1. nickel disulphide [C2/m]: DFT-PBE total magnetic moment per formula unit 0.00 Bohr magnetons
2. orthorhombic CrVO4 [Cmcm]: DFT (LDA) (remark: other calculations of this phase find no net moment) total magnetic moment per formula unit 3.0 Bohr magnetons
3. zirconium(II) iodide [Pmn2_1]: r2SCAN+rVV10 total magnetic moment per formula unit 0.00 Bohr magnetons
4. manganese(II) chromite [Fd-3m]: HSEsol total magnetic moment per formula unit 1.00 Bohr magnetons